Computed values

Ga3FeSc (1 1 0) surface (Pm-3m, no. 221) by r2SCAN -> specific surface energy 1.31 J/m²